Calculated properties

Formula; Space group; Method; Electrons per atom (filled shells, Ag 4d); Band centre from the valence band top (filled shells, Ag 4d) [eV]; Electrons per atom (filled shells, Zn 3d); Band centre from the valence band top (filled shells, Zn 3d) [eV]; Electrons per atom (filled shells, Au 5d); Band centre from the valence band top (filled shells, Au 5d) [eV]
Ag2ZnAuF6; P-1; r2SCAN; 9.9; -1.40; 9.9; -4.24; 9.1; -3.14